Ga2Al3As4P (R3m) / HSE06 / calculated lowest direct band-gap energy E_dir: 2.095 eV
RbCaSb (P4/nmm) / DD-RSH-CAM / calculated lowest direct band-gap energy E_dir: 2.499 eV
cubic zinc telluride, under uniaxial strain of -1.6% in the [111] direction / PBEsol+D3(BJ) / calculated lowest direct band-gap energy E_dir: 1.382 eV; vs measured: unstrained ZnTe (zinc blende, F-43m): band gap = 2.25 eV
CaZn2PI3 (Pm) / DD-PBE0 / calculated lowest direct band-gap energy E_dir: 3.827 eV
K2Li4LaAcAs4 (C2/m) / r2SCAN / calculated lowest direct band-gap energy E_dir: 1.325 eV
Pb6CdS7 (I4/mmm) / LC-ωPBE / calculated lowest direct band-gap energy E_dir: 5.622 eV
GaAl2P3 (I-4m2), under uniaxial strain of +2.4% in the [001] direction / HSE06 / calculated lowest direct band-gap energy E_dir: 2.705 eV
ZrS2O6 (P-3m1) / GW (G0W0 from r²SCAN) / calculated lowest direct band-gap energy E_dir: 6.222 eV
Bi2O3 (P-421c), +1% uniaxial strain along [110], other dimensions held / PBEsol / calculated lowest direct band-gap energy E_dir: 1.400 eV; vs measured: unstrained Bi2O3 (β, tetragonal, P-421c): band gap = 2.58 eV
LuAlH6 (R-3m), 8 GPa / HSE06 / calculated lowest direct band-gap energy E_dir: 3.825 eV
Mg2Cd3SSe4 (R3m), biaxially strained by +1.5% in the (0001) plane, cell otherwise fixed / r²SCAN0 / calculated lowest direct band-gap energy E_dir: 2.925 eV
C3H9ISn (P21/m), at 3 GPa / MN15-L / calculated lowest direct band-gap energy E_dir: 4.076 eV